{"formula": "Sc3MgZr4Tc16", "sg": "P3m1", "case": "spin-orbit: if heavy", "xc": "isotropic Eliashberg theory in r²SCAN", "r2SCAN superconducting transition temperature from isotropic Eliashberg theory including any spin-orbit correction [K]": 18.3}
{"formula": "HfZr2TiPt4", "sg": "Pm", "case": "spin-orbit: if heavy", "xc": "Eliashberg theory (on r²SCAN's linear response, with PBEsol's spin-orbit correction)", "r2SCAN superconducting transition temperature from isotropic Eliashberg theory including any spin-orbit correction [K]": 0.0, "anisotropic Eliashberg Tc with the r2SCAN functional (incl. SOC correction, if any) [K]": 0.1, "r2SCAN electron-phonon coupling constant λ including any spin-orbit correction": 0.37, "logarithmic average phonon frequency ω_log in r2SCAN, including any spin-orbit correction [meV]": 12.0, "Sommerfeld coefficient γ (r2SCAN, SOC-corrected where applicable) [mJ/(mol K²)]": 14.19, "λ_ep⟨(ħω)²⟩ [meV²]": 95}
{"formula": "ScTi4C5", "sg": "I4/m", "case": "spin-orbit: if heavy", "xc": "isotropic Eliashberg theory in r²SCAN", "r2SCAN superconducting transition temperature from isotropic Eliashberg theory including any spin-orbit correction [K]": 0.0}
{"formula": "HfRuP", "sg": "P-62m", "case": "spin-orbit: if heavy", "xc": "Eliashberg theory (on r²SCAN's linear response, with PBEsol's spin-orbit correction)", "r2SCAN superconducting transition temperature from isotropic Eliashberg theory including any spin-orbit correction [K]": 16.2, "anisotropic Eliashberg Tc with the r2SCAN functional (incl. SOC correction, if any) [K]": 17.5, "r2SCAN electron-phonon coupling constant λ including any spin-orbit correction": 1.51, "logarithmic average phonon frequency ω_log in r2SCAN, including any spin-orbit correction [meV]": 12.8, "Sommerfeld coefficient γ (r2SCAN, SOC-corrected where applicable) [mJ/(mol K²)]": 12.82, "clean-limit London penetration depth (r2SCAN, with any spin-orbit correction) [nm]": 104}
{"formula": "Pd4Cu3H3", "sg": "I4mm", "case": "spin-orbit: if heavy", "xc": "isotropic Eliashberg theory in r²SCAN", "r2SCAN superconducting transition temperature from isotropic Eliashberg theory including any spin-orbit correction [K]": 0.4}